## LuNi$_{7}$O$_{12}$ in Im-3
DFT (r2SCAN) results
conventional cell volume (Z = 2): 362.8 Å³

## AgCuI$_{3}$K in Pmm2
PBE+D3 results
conventional cell volume: 205.6 Å³
number of atoms in the cell: 6

## SiC (carborundum) in R-3m
rev-vdW-DF2 results
volume of the unit cell (hexagonal axes): 274.5 Å³
number of formula units Z: 12

## B2 GaRu
PET-OMAD-S (machine-learned potential) results
cell volume (Z = 1): 26.68 Å³
volume per atom: 13.34 Å³